DFT results

Q: What does r²SCAN give for intermetallic Sc₅Ir₃ in C2/m?
A: The ρλ along the worst axis is 42.0 ×10⁻¹⁶ Ω m².

Task: estimate the r²SCAN result for intermetallic ZrTi₃Zn in P-1.
Answer: ρλ along the worst axis 27.9 ×10⁻¹⁶ Ω m²

Q: What does r²SCAN give for intermetallic CaNiCu₂ in R-3m?
A: The ρλ along the worst axis is 15.5 ×10⁻¹⁶ Ω m².

Task: estimate the r²SCAN result for intermetallic BaMgAu₂ in Pnma.
Answer: ρλ along the worst axis 28.3 ×10⁻¹⁶ Ω m²

Q: What does r²SCAN give for Y₂Pd₃GaSi₄ (yttrium palladium gallium silicide) in P-4m2?
A: The ρλ along the worst axis is 26.0 ×10⁻¹⁶ Ω m².

Task: estimate the r²SCAN result for intermetallic AuIn₆Sn₂ in P-62m.
Answer: ρλ along the worst axis 13.7 ×10⁻¹⁶ Ω m²

Q: What does r²SCAN give for CaCo₃Rh₃As₄ (calcium cobalt rhodium arsenide) in P-6m2?
A: The ρλ along the worst axis is 51.9 ×10⁻¹⁶ Ω m².

Q: What does r²SCAN give for Ti₆C₂N in P4₂/mnm?
A: The ρλ along the worst axis is 14.5 ×10⁻¹⁶ Ω m².

Task: estimate the r²SCAN result for Pd5Te in Cmmm.
Answer: ρλ along the worst axis 17.5 ×10⁻¹⁶ Ω m²

Q: What does r²SCAN give for SrRuRhSb2 in I-4m2?
A: The ρλ along the worst axis is 24.4 ×10⁻¹⁶ Ω m².

Q: What does r²SCAN give for intermetallic MoCr in Imma?
A: The ρλ along the worst axis is 18.9 ×10⁻¹⁶ Ω m².

Task: estimate the r²SCAN result for intermetallic Nb₂RhPd in P4/mmm.
Answer: ρλ along the worst axis 7.23 ×10⁻¹⁶ Ω m²